DFT results

| compound | space group | case | theory | remark | result |
|---|---|---|---|---|---|
| NdP5 | P21/m | at 600 K | DFT (r2SCAN) | - | lattice thermal conductivity within one 100 nm grain (a) 1.6 W/(m K); lattice thermal conductivity within one 100 nm grain (b) 2.9 W/(m K); lattice thermal conductivity within one 100 nm grain (c) 2.2 W/(m K) |
| Ag2HgGeTeS3 | Cm | - | r²SCAN+rVV10 and r²SCAN | signs depend on the cell's orientation | piezoelectric stress coefficient (e31) 0.27 C/m²; piezoelectric stress coefficient (e32) 0.02 C/m²; piezoelectric stress coefficient (e33) 0.12 C/m²; piezoelectric stress coefficient (e35) -0.01 C/m² |
| CdZn6Se3Te4 | R3m | neutral V_Te defect (site 4 of 4), 42 atoms per supercell | hybrid DFT (HSE06) | - | calculated widest gap near the Fermi level 0.719 eV; calculated gap between filled and empty levels 0.719 eV |
| V2Fe2Co | Cmcm | - | DFT (r2SCAN) | - | states at the Fermi level per eV per atom of its element (V 3d) 1.30; states at the Fermi level per eV per atom of its element (Fe 3d) 0.53; states at the Fermi level per eV per atom of its element (Co 3d) 0.43 |
| RhTi2S4 | C2/m | - | DFT (r2SCAN) | - | formation energy -1.3 eV per atom |
| ruthenium diboride | Pmmn | +1% (010) biaxial strain | DFT (r2SCAN) | - | longest distance from Ru to its first shell of neighbours 2.297 Å; strain normal to the (010) plane -0.594 % |
| AgGa(SeO4)2 | C2/m | - | DFT (r2SCAN) | - | rms displacement along one axis at 298 K (Ag) 0.159 Å; rms displacement along one axis at 298 K (Ga) 0.091 Å; rms displacement along one axis at 298 K (Se) 0.088 Å; rms displacement along one axis at 298 K (O) 0.126 Å |
| MgCdTe2 | P1 | 58% unlike-species pairs, Cm ordering | DFT (PBEsol) | - | volume 34 Å³ per atom |